formula, space group, case, method, calculated VBM–CBM gap [eV]
dichromium triselenide, "P-31c, no. 163", (0001) in-plane biaxial strain of +1%, PBEsol+DMFT, 0.00
Sr3Zn4Sn2, "C2/m, no. 12", -, r2SCAN, 0.00
Li2TlICl2, I-42m, -, AM05, 3.12
C4H20B4Cl2N2O6, "P-1, no. 2", 2 GPa, optB88-vdW, 3.93
La2Ni2Ga, "Cmmm, no. 65", "(100)-oriented surface, film thickness 9.8 Å", HSE06, 0.00
In6TeO12, "R-3, no. 148", -, GW (G0W0@r2SCAN), 3.20
SrRhCoSnSi, "Imm2, no. 44", -, PBEsol, 0.00
MnGe4Se5, "I4, no. 79", "(100)-oriented surface, film thickness 8.7 Å", HSE06, 1.33
CaCrO3, "P-1, no. 2", -, HSE06, 2.07
Cd15ZnSe15S17, R3, -, G0W0 with spin-orbit coupling, 2.03
Ca2MgWN4, "Pmn21, no. 31", -, r2SCAN, 2.99
ZnCrTeO6, "P-31c, no. 163", -, HSE06, 2.21